{"compound": "Rb5UO5", "space_group": "C2/m, no. 12", "method": "r2SCAN+U", "density of states at the Fermi level [per eV per atom]": 0.12}
{"compound": "HgPbSTe", "space_group": "R3m, no. 160", "method": "HSE06 hybrid DFT", "enthalpy of formation [eV atom⁻¹]": -0.21}
{"compound": "Sr2MgIrO6", "space_group": "I4/m, no. 87", "method": "r2SCAN shifted to the HSE06 gap", "calculated optical absorption onset relative to Eg [eV]": 0.56, "optical absorption edge at 10 μm⁻¹ (direct transitions only) [eV]": 2.29, "direct optical absorption coefficient α at λ = 589 nm [per μm]": 1.0, "ideal solar cell efficiency η (thickness L = 0.5 μm, direct absorption) [%]": 16.0}
{"compound": "Au3TaTe4", "space_group": "P-43m", "system": "temperature: 300", "method": "Boltzmann equation in PET-MAD, on a structure that the potential relaxed and DFT didn't", "Tr(κL)/3 at room temperature (BTE, ML interatomic potential) [W/(m K)]": 1.16, "highest principal lattice thermal conductivity at room temperature from the Peierls–Boltzmann equation with a machine-learned force field [W/(m K)]": 1.16, "lattice contribution to the thermal conductivity at room temperature, minimized over direction (Boltzmann equation, ML interatomic potential) [W/(m K)]": 1.16, "ratio of κL along the most conductive direction to that along the least conductive at room temperature (Boltzmann transport, ML interatomic potential)": 1.00, "isotopically pure mean κL at room temperature (MLIP, BTE) [W/(m K)]": 1.16, "MLIP-BTE average phonon linewidth normalized by frequency at room temperature [%]": 3.93}
{"compound": "VPdSi", "space_group": "Pnma, no. 62", "method": "r2SCAN meta-GGA", "enthalpy of formation [eV atom⁻¹]": -0.58}
{"compound": "PbGe3S4", "space_group": "Pm, no. 6", "method": "r2SCAN+rVV10 shifted to the HSE06 gap", "n (λ = 589 nm, E at 14° to a)": 3.80, "b-axis refractive index at 589 nm": 4.07, "refractive index at 589 nm at 14° to the c axis": 4.21}
{"compound": "Ti2RhZn", "space_group": "P4/mmm, no. 123", "method": "r2SCAN meta-GGA", "main component Vzz of the EFG tensor at Ti [×10²¹ V/m²]": -0.94, "asymmetry parameter of the electric field gradient at Ti": 0.00, "magnitude of the Ti quadrupole coupling constant [MHz]": 5.61, "highest NQR transition frequency for Ti [MHz]": 1.20, "main component Vzz of the EFG tensor at Rh [×10²¹ V/m²]": -5.75, "asymmetry parameter of the electric field gradient at Rh": 0.00}
{"compound": "calcium zirconium sulfide", "space_group": "Pnma, no. 62", "system": "for T = 300 K", "method": "r2SCAN meta-GGA", "κ_lat (a axis) [W/(m K)]": 2.4, "κ_lat (b axis) [W/(m K)]": 3.7, "κL,c [W/(m K)]": 1.6}
{"compound": "Mo4Co3", "space_group": "P6/mmm, no. 191", "method": "r2SCAN meta-GGA", "Curie-Weiss temperature θCW [K]": 971}
{"compound": "rutile manganese(II) fluoride", "experiment": "bulk modulus = 88.3 GPa (rutile, single crystal, 293 K, from measured elastic constants, ultrasonic light diffraction)", "method": "r2SCAN+D3", "remark": "D3 may have made this false", "compression modulus [GPa]": 99}
{"compound": "WMoS4", "space_group": "Amm2", "system": "Nb on Mo's site, in the growth that favours it most", "method": "r2SCAN+rVV10 with HSE06 band edges", "E_form (EF at midgap) [eV]": -0.39}
{"compound": "AgInGeO4", "space_group": "I-4", "method": "r2SCAN meta-GGA", "avg. Bader vol. (Ag) [Å^3]": 21.7, "avg. Bader vol. (In) [Å^3]": 15.3, "avg. Bader vol. (Ge) [Å^3]": 7.8, "avg. Bader vol. (O) [Å^3]": 16.7}